Calculated properties

Mn2WO5 (#15); r²SCAN+U; magnetic moment per atom 0.0 μB/atom
TlCa3Fe2O8 (#25); r²SCAN+U; magnetic moment per atom 0.0 μB/atom
Cs2KMoBrF5 (#107), biaxial ε∥ = +1.5%, (001) plane; GAM; magnetic moment per atom 0.3 μB/atom
Sr2CoZnO2Se2 (P3m1), -1.5% uniaxial strain along [11-20]; HSE06 hybrid DFT (remark: not the ground state); magnetic moment per atom 0.4 μB/atom
Ta2WFe (#123); TM; magnetic moment per atom 0.2 μB/atom
Ba2CrZrO6 (#139); r²SCAN+U; magnetic moment per atom 0.0 μB/atom
NaHf2VF11 (#12); r²SCAN+U; magnetic moment per atom 0.0 μB/atom
Mn2Rh3Ge (#65), (010) surface plane, 19.2-Å-thick slab; HSE06 hybrid DFT; magnetic moment per atom 1.6 μB/atom
BaMnS2O8 (#148); r2SCAN meta-GGA; magnetic moment per atom 0.4 μB/atom
ScTiAg4 (P4/mmm); rVV10; magnetic moment per atom 0.1 μB/atom
BaOs2O6 (#83); r2SCAN meta-GGA; magnetic moment per atom 0.0 μB/atom
C14H10Cl4Fe2N8 (P21/c); r²SCAN+rVV10; magnetic moment per atom 0.0 μB/atom
TiMnRu2 (#123); r2SCAN meta-GGA; magnetic moment per atom 0.8 μB/atom
Sc2NS (R-3m); r2SCAN meta-GGA; magnetic moment per atom 0.0 μB/atom
Ti2Co5GaB2 (P4/mbm); r2SCAN meta-GGA; magnetic moment per atom 0.1 μB/atom
Sr12Ti8O27 (P-1); r²SCAN+U; magnetic moment per atom 0.0 μB/atom